r2SCAN+rVV10 predicts that CuMg2InSe4 in Cm (at 300 K) has a lattice thermal conductivity along the a axis within a single 100 nm grain of 2.0 W/(m K), a grain-interior phonon thermal conductivity parallel to b at 100 nm grain size of 3.0 W/(m K) and a κ_L along c in a single 100 nm grain of 2.2 W/(m K).
r2SCAN+rVV10 gives In3PS3 in Pmn21 (at T = 600 K) a lattice thermal conductivity along the a axis within a single 100 nm grain of 1.9 W/(m K), a grain-interior phonon thermal conductivity parallel to b at 100 nm grain size of 0.64 W/(m K) and a κ_L along c in a single 100 nm grain of 0.83 W/(m K).
r2SCAN+rVV10 predicts that 2H ε-gallium(II) selenide (at T = 600 K) has a lattice thermal conductivity along the a axis within a single 100 nm grain of 6.9 W/(m K), a grain-interior phonon thermal conductivity parallel to b at 100 nm grain size of 6.9 W/(m K) and a κ_L along c in a single 100 nm grain of 0.49 W/(m K).
r2SCAN+rVV10 predicts that MnPtSe4 in C2/m (at T = 600 K) has a lattice thermal conductivity along the a axis within a single 100 nm grain of 1.8 W/(m K), a grain-interior phonon thermal conductivity parallel to b at 100 nm grain size of 8.7 W/(m K) and a κ_L along c in a single 100 nm grain of 5.2 W/(m K).
r²SCAN gives CuZnGaSe3 in Cm (at T = 300 K) a lattice thermal conductivity along the a axis within a single 100 nm grain of 3.5 W/(m K), a grain-interior phonon thermal conductivity parallel to b at 100 nm grain size of 4.3 W/(m K) and a κ_L along c in a single 100 nm grain of 3.2 W/(m K).
r²SCAN predicts that GaCrS3 in Pnma (at T = 600 K) has a lattice thermal conductivity along the a axis within a single 100 nm grain of 2.1 W/(m K), a grain-interior phonon thermal conductivity parallel to b at 100 nm grain size of 10 W/(m K) and a κ_L along c in a single 100 nm grain of 2.4 W/(m K).
r2SCAN+rVV10 predicts that Sr3In2As4 in C2/c (at T = 300 K) has a lattice thermal conductivity along the a axis within a single 100 nm grain of 0.87 W/(m K), a grain-interior phonon thermal conductivity parallel to b at 100 nm grain size of 0.94 W/(m K) and a κ_L along c in a single 100 nm grain of 0.74 W/(m K).
r2SCAN+rVV10 gives MgZnTe2 in Pmn21 (at T = 300 K) a lattice thermal conductivity along the a axis within a single 100 nm grain of 4.8 W/(m K), a grain-interior phonon thermal conductivity parallel to b at 100 nm grain size of 3.8 W/(m K) and a κ_L along c in a single 100 nm grain of 3.8 W/(m K).
r²SCAN predicts that YAsO3 in R3m (at T = 600 K) has a lattice thermal conductivity along the a axis within a single 100 nm grain of 3.0 W/(m K), a grain-interior phonon thermal conductivity parallel to b at 100 nm grain size of 3.0 W/(m K) and a κ_L along c in a single 100 nm grain of 1.9 W/(m K).
r2SCAN+rVV10 predicts that BiTeCl (bismuth telluride chloride) in P63mc (at T = 300 K) has a lattice thermal conductivity along the a axis within a single 100 nm grain of 2.3 W/(m K), a grain-interior phonon thermal conductivity parallel to b at 100 nm grain size of 2.3 W/(m K) and a κ_L along c in a single 100 nm grain of 0.50 W/(m K).
r²SCAN gives FeGa2Se4 in P-42m (at T = 600 K) a lattice thermal conductivity along the a axis within a single 100 nm grain of 3.6 W/(m K), a grain-interior phonon thermal conductivity parallel to b at 100 nm grain size of 3.6 W/(m K) and a κ_L along c in a single 100 nm grain of 2.5 W/(m K).
r²SCAN predicts that YAlIrO6 in P-31c (at T = 600 K) has a lattice thermal conductivity along the a axis within a single 100 nm grain of 3.6 W/(m K), a grain-interior phonon thermal conductivity parallel to b at 100 nm grain size of 3.6 W/(m K) and a κ_L along c in a single 100 nm grain of 2.7 W/(m K).